compound; space group; method; remark; E_f [eV/atom]
triclinic Re3Te4Cl; P-1; r2SCAN+rVV10; -; -0.3
tetragonal LiPdH2; P4/mmm; r²SCAN; -; -0.4
rhombohedral Ni3HgPbS2; R-3m; r²SCAN; -; -0.4
rhombohedral RuAl6; R-3; PET-MAD-S 1.6 (machine-learned potential); -; -0.3
Li2LaSb; Fm-3m; PBE; -; -0.5
tetragonal YNi2Be2C; I4/mmm; r²SCAN; -; -0.2
Cu2O(SeO3); R3m; r²SCAN; -; -0.7
LuCo4B4; P42/nmc; r²SCAN; -; -0.4
tetragonal WCo2Al; P4/mmm; SevenNet-0 (machine-learned potential); -; -0.2
tetragonal NbOF3; P-421m; r2SCAN+rVV10; -; -3.2
cubic VSc; Pm-3m; PBEsol; not the ground state; 0.4
tetragonal MnP2O6; I-42m; r²SCAN; -; -2.3